Task: estimate the r²SCAN result for tetragonal Li2GaBS4 (space group I-4, No. 82).
Answer: unit cell volume (16 atoms) 278.9 Å³ and volume per atom 17.43 Å³